First-principles data

BaInSe2 (P21/c) | r²SCAN+rVV10 | modulus of the indium nuclear quadrupole coupling e²Qq/h: 134 MHz | highest In NQR frequency: 21.7 MHz
TeS (P1) | r²SCAN and r²SCAN+rVV10 (remark: signs depend on the cell's orientation) | Pockels tensor component r11: -19.2 pm/V | Pockels tensor component r22: 9.82 pm/V | Pockels tensor component r21: 7.54 pm/V | Pockels tensor component r62: 7.12 pm/V | Pockels tensor component r53: -4.04 pm/V | Pockels tensor component r61: 3.64 pm/V
Ag3TiF8 (C222) | DFT-r2SCAN | ρλ along the worst axis: 904 ×10⁻¹⁶ Ω m² | transport spin polarisation: -100 %
strontium metatantalate (SrTa2O6) (Pnma) | HSEsol | theoretical minimum direct band gap: 4.85 eV; vs experiment: band gap 4.4 eV (orthorhombic)